| Compound | Symmetry | Theory | Result |
|---|---|---|---|
| TiRh3 | Pm-3m, cubic | PET-OMAD-S (machine-learned potential) | volume of the conventional unit cell 54.74 Å³; number of atoms in the cell 4 |
| MgCd3O4 | P3m1, trigonal | LDA | volume of the conventional unit cell 117.7 Å³; number of formula units Z 1 |
| Ti7V2Sn2C6N2 | P-3m1 | r2SCAN | volume of the conventional unit cell (19 atoms) 218.5 Å³; volume per atom 11.50 Å³ |
| TaW2CN2 | P3m1, trigonal | LAK | volume of the conventional unit cell 64.69 Å³; number of formula units Z 1 |
| SrBr2·2H2O | C2/c, monoclinic | r2SCAN | volume of the conventional unit cell 541.1 Å³; number of atoms in the cell 36 |
| FrInTe2 | P6_3/mmc, hexagonal | PET-MAD-S 1.6 (machine-learned potential) | volume of the conventional unit cell 306.6 Å³; number of formula units Z 2 |
| dehydroxylated pyrophyllite (Al2Si4O11) | P-1, triclinic | r2SCAN+D4 | volume of the conventional unit cell (17 atoms) 217.8 Å³; volume per atom 12.81 Å³ |
| Hg4AsI | P4/nbm | r2SCAN+rVV10 | volume of the conventional unit cell (12 atoms) 362.4 Å³ |
| NiCoF4 | Cmmm, orthorhombic | r2SCAN+U | volume of the conventional unit cell (12 atoms) 137.2 Å³; volume per atom 11.43 Å³ |
| TiNi2Si2 | Fmmm, orthorhombic | LDA | volume of the conventional unit cell 244.6 Å³; number of formula units Z 4 |
| Ta4Be2C5 | P-3m1, trigonal | r2SCAN | volume of the conventional unit cell 219.3 Å³; number of atoms in the cell 22 |
| CdZnGe2O6 | R3, rhombohedral | HSE06 | volume of the conventional unit cell (hexagonal axes) 297.6 Å³; number of formula units Z 3 |
| KHf2N3 | I4/mmm | HSE06 | volume of the conventional unit cell 183.8 Å³; number of formula units Z 2; volume per atom 15.32 Å³ |
| Hg8Cd15ReSe16S8 | P1, triclinic | r2SCAN | volume of the conventional unit cell (Z = 1) 1336 Å³ |
| Na4SnO4 | P-1, triclinic | MACE-MPA-0 (machine-learned potential) | volume of the conventional unit cell 281.1 Å³; number of formula units Z 2 |
| VNi9Si2 | P4/mmm, tetragonal | r2SCAN | volume of the conventional unit cell 126.7 Å³; number of formula units Z 1 |